Computed values

With LDA (VWN), we obtain for Y3Ag2Ir [P-3m1] (remark: doubtful: it includes the strain energy of another functional's geometry) an energy relative to the composition-weighted average of YIr and YAg in their Pm-3m forms of -34.94 meV per atom.